Computed values

MACE-MPA-0 (machine-learned potential) predicts that TaV5 (#65) has a conventional cell volume (12 atoms) of 170.7 Å³.